[r2SCAN] Sc3ZnAl3Si2 [P-62m, No. 189]: volume-normalized absorption cross section of a small nanosphere in water (400–700 nm) = 12 μm²/μm³, volume-normalized absorption cross section of a small nanosphere in water (700–1350 nm) = 4.3 μm²/μm³